anatase-type ZrO$_2$ by rigid-ion Morse (force field) → cell volume V (Z = 4) 171.0 Å³
hexagonal Ba$_5$Ga$_5$Ge [P$\bar{6}$m2] by DFT (PBEsol) → cell volume V 321.2 Å³, number of atoms in the cell 11
monoclinic SrBi$_3$Ru$_4$O$_{14}$ [C2] by r2SCAN meta-GGA → cell volume V (44 atoms) 556.6 Å³
RhSn2 [I4/mcm] by HSE06 hybrid DFT → cell volume V 232.9 Å³, number of formula units Z 4
Cs4Ag2F11 [P4mm] by r2SCAN meta-GGA → cell volume V 366.5 Å³, number of formula units Z 1
K2CuAuCl2Br4 [I4/mmm] by r2SCAN meta-GGA → cell volume V (20 atoms) 585.4 Å³
Zr2B2N [R-3m] by r2SCAN meta-GGA → cell volume V (hexagonal axes, Z = 3) 165.3 Å³
monoclinic Ba$_2$N$_2$Cl [C2/c] by HSE06 hybrid DFT → cell volume V 474.3 Å³, number of formula units Z 4
(BF3)(PF3) [P21/m] by r²SCAN+rVV10 → cell volume V 230.9 Å³, number of formula units Z 2, volume per atom 14.43 Å³
cubic KBa$_3$ [Fm$\bar{3}$m] by PET-MAD-S 1.6 (machine-learned potential) → cell volume V (16 atoms) 1056 Å³
orthorhombic Ta$_3$N$_5$ [Imm2] by PET-OMat-S (machine-learned potential) → cell volume V (16 atoms) 186.6 Å³
rhombohedral K$_2$Nb$_4$O$_{11}$ [R3c] by r2SCAN meta-GGA → cell volume V (hexagonal axes) 1269 Å³, number of atoms in the cell 102, volume per atom 12.44 Å³
tetragonal Cd$_3$P$_2$ [P4$_2$/nmc] by r²SCAN+rVV10 → cell volume V 234.0 Å³, number of atoms in the cell 10
rhombohedral Be$_3$Zn$_2$O$_5$ [R3m] by r2SCAN meta-GGA → cell volume V (hexagonal axes) 261.3 Å³, number of atoms in the cell 30
HfZrZn2Ga [Amm2] by r2SCAN meta-GGA → cell volume V 172.9 Å³, number of atoms in the cell 10
orthorhombic MgSe$_2$ [Pnnm] by r²SCAN+D3(BJ)-ATM → cell volume V (Z = 2) 137.2 Å³, volume per atom 22.86 Å³
rhombohedral HgCo$_{15}$(CO$_3$)$_{16}$ [R$\bar{3}$] by r²SCAN+U → cell volume V (hexagonal axes, Z = 3) 2292 Å³
tetragonal Sc$_3$Co$_2$Zn [P4/mmm] by DFT-LDA (remark: not the ground state; doubtful) → cell volume V 90.31 Å³, number of formula units Z 1
Ge2Bi2Te3Se3 [Cm] by r²SCAN+D3(BJ) → cell volume V 625.2 Å³, number of formula units Z 2, volume per atom 31.26 Å³
monoclinic Co$_2$NbS$_3$ [P2$_1$/m] by r²SCAN+rVV10 → cell volume V 210.7 Å³, number of atoms in the cell 12
rhombohedral Mg$_2$ScWS$_6$ [R3] by r²SCAN+D3(BJ)-ATM → cell volume V (hexagonal axes, Z = 3) 585.6 Å³
AgP3O8 [C2/m] by r2SCAN meta-GGA → cell volume V (24 atoms) 283.3 Å³
rhombohedral BaAg$_2$Zn [R3m] by r2SCAN meta-GGA → cell volume V (hexagonal axes) 317.8 Å³, number of atoms in the cell 12
rhombohedral Bi2Se3 [R-3m] by r2SCAN meta-GGA → cell volume V (hexagonal axes, Z = 3) 453.9 Å³
hexagonal RbVBr$_3$ [P6$_3$/mmc] by DFT (PBEsol) → cell volume V 294.4 Å³, number of atoms in the cell 10, volume per atom 29.44 Å³
tetragonal Ni$_2$AuIn [I$\bar{4}$m2] by MACE-MPA-0 (machine-learned potential) → cell volume V 118.7 Å³, number of formula units Z 2, volume per atom 14.83 Å³
rhombohedral Ba$_3$Pt$_7$B$_2$ [R$\bar{3}$m] by r2SCAN meta-GGA → cell volume V (hexagonal axes) 667.1 Å³, number of atoms in the cell 36
trigonal Al$_4$PAs$_2$Sb [P3m1] by DFT (PBE) → cell volume V 195.1 Å³, number of formula units Z 1, volume per atom 24.38 Å³
monoclinic C$_{26}$H$_{16}$O$_2$ [P2/c] by SevenNet-0+D3(BJ) (machine-learned potential) → cell volume V 805.2 Å³, number of atoms in the cell 88
Mo2SSe3 [Pmm2] by HSE06+D3 → cell volume V 234.0 Å³, number of formula units Z 2, volume per atom 19.50 Å³
NbMo2 [P-3m1] by r2SCAN meta-GGA → cell volume V (3 atoms) 49.39 Å³
tetragonal CuAl [P4/mmm] by DFT (PBEsol) → cell volume V 25.78 Å³, number of atoms in the cell 2, volume per atom 12.89 Å³